Computed values

According to r2SCAN meta-GGA, AgCu2Ir (space group Fm-3m) has a cell volume of 216.3 Å³ and a number of atoms in the cell of 16.